Calculated properties

r2SCAN+U predicts that HfMoO4 in C2/m (at 600 K) has a cubic forces at classical thermal displacements percent of harmonic of 20, a four phonon percent of heat carrying phonons scattering of 9 and a tunnelling percent of conductivity of 4. r2SCAN+U predicts that MnScIrO6 in P-31c, No. 163 (absolute temperature 600 K) has a cubic forces at classical thermal displacements percent of harmonic of 22, a four phonon percent of heat carrying phonons scattering of 6 and a tunnelling percent of conductivity of 18. r²SCAN predicts that Fe3Ga4 in C2/m, No. 12 (absolute temperature 600 K) has a cubic forces at classical thermal displacements percent of harmonic of 25, a four phonon percent of heat carrying phonons scattering of 13 and a tunnelling percent of conductivity of 40. r²SCAN predicts that SrGe(BO3)2 in R-3, No. 148 (absolute temperature 300 K) has a cubic forces at classical thermal displacements percent of harmonic of 13, a four phonon percent of heat carrying phonons scattering of 6 and a tunnelling percent of conductivity of 3. r2SCAN+rVV10 gives Ga2GeTe in I-42d, No. 122 (absolute temperature 300 K) a cubic forces at classical thermal displacements percent of harmonic of 18, a four phonon percent of heat carrying phonons scattering of 11 and a tunnelling percent of conductivity of 1. r²SCAN gives D022 titanium trialuminide (absolute temperature 300 K) a cubic forces at classical thermal displacements percent of harmonic of 13, a four phonon percent of heat carrying phonons scattering of 18 and a tunnelling percent of conductivity of 1. r²SCAN gives MgAlB14 in Imma (at 300 K) a cubic forces at classical thermal displacements percent of harmonic of 13, a four phonon percent of heat carrying phonons scattering of 10 and a tunnelling percent of conductivity of 6. r²SCAN gives CaHfS3 in Pnma (at 300 K) a cubic forces at classical thermal displacements percent of harmonic of 18, a four phonon percent of heat carrying phonons scattering of 11 and a tunnelling percent of conductivity of 11. r2SCAN+rVV10 predicts that BaZnOTe in P63mc, No. 186 (absolute temperature 300 K) has a cubic forces at classical thermal displacements percent of harmonic of 24, a four phonon percent of heat carrying phonons scattering of 9 and a tunnelling percent of conductivity of 2. r²SCAN gives Cr5B3 in I4/mcm, No. 140 (absolute temperature 600 K) a cubic forces at classical thermal displacements percent of harmonic of 16, a four phonon percent of heat carrying phonons scattering of 8 and a tunnelling percent of conductivity of 1. r2SCAN+rVV10 gives Cs2CeCl6 (cesium hexachlorocerate(IV)) in P-3m1, No. 164 (absolute temperature 300 K) a cubic forces at classical thermal displacements percent of harmonic of 25, a four phonon percent of heat carrying phonons scattering of 21 and a tunnelling percent of conductivity of 24. r2SCAN+rVV10 predicts that CrW3S8 in P-6m2, No. 187 (absolute temperature 300 K) has a cubic forces at classical thermal displacements percent of harmonic of 12, a four phonon percent of heat carrying phonons scattering of 4 and a tunnelling percent of conductivity of 0.00. r²SCAN gives chalcopyrite NaPN2 in I-42d (at 300 K) a cubic forces at classical thermal displacements percent of harmonic of 12, a four phonon percent of heat carrying phonons scattering of 9 and a tunnelling percent of conductivity of 2. r²SCAN gives CaV2O6 (calcium metavanadate) in C2/m, No. 12 (absolute temperature 300 K) a cubic forces at classical thermal displacements percent of harmonic of 15, a four phonon percent of heat carrying phonons scattering of 13 and a tunnelling percent of conductivity of 14. r²SCAN predicts that Ba2Ho(BO3)2Cl in P21/m, No. 11 (absolute temperature 300 K) has a cubic forces at classical thermal displacements percent of harmonic of 14, a four phonon percent of heat carrying phonons scattering of 13 and a tunnelling percent of conductivity of 20. r²SCAN predicts that Sr2Mn2O4Se in Pnma, No. 62 (absolute temperature 600 K) has a cubic forces at classical thermal displacements percent of harmonic of 24, a four phonon percent of heat carrying phonons scattering of 12 and a tunnelling percent of conductivity of 22. r2SCAN+rVV10 gives Mg3SnTe4 in P2/c, No. 13 (absolute temperature 300 K) a cubic forces at classical thermal displacements percent of harmonic of 25 and a four phonon percent of heat carrying phonons scattering of 11. r2SCAN+U predicts that Na4FePtO6 in C2 (at 600 K) has a cubic forces at classical thermal displacements percent of harmonic of 25, a four phonon percent of heat carrying phonons scattering of 12 and a tunnelling percent of conductivity of 18. r2SCAN+U predicts that CoMn2SiO4 in Cm, No. 8 (absolute temperature 300 K) has a cubic forces at classical thermal displacements percent of harmonic of 17, a four phonon percent of heat carrying phonons scattering of 13 and a tunnelling percent of conductivity of 8. r²SCAN gives SmTaO4 in P2/c (at 300 K) a cubic forces at classical thermal displacements percent of harmonic of 14, a four phonon percent of heat carrying phonons scattering of 4 and a tunnelling percent of conductivity of 4. r2SCAN+rVV10 gives Ag2Al2Te3S in C2, No. 5 (absolute temperature 300 K) a cubic forces at classical thermal displacements percent of harmonic of 22, a four phonon percent of heat carrying phonons scattering of 26 and a tunnelling percent of conductivity of 8. r2SCAN+U predicts that Ni3VO4(AsO4) in C2/m, No. 12 (absolute temperature 300 K) has a cubic forces at classical thermal displacements percent of harmonic of 15, a four phonon percent of heat carrying phonons scattering of 3 and a tunnelling percent of conductivity of 3. r²SCAN predicts that BaPb2BrF5 in P4/nmm (at 300 K) has a cubic forces at classical thermal displacements percent of harmonic of 23, a four phonon percent of heat carrying phonons scattering of 22 and a tunnelling percent of conductivity of 31. r2SCAN+rVV10 gives Ba2MnS3 in Pnma, No. 62 (absolute temperature 600 K) a cubic forces at classical thermal displacements percent of harmonic of 29, a four phonon percent of heat carrying phonons scattering of 9 and a tunnelling percent of conductivity of 14.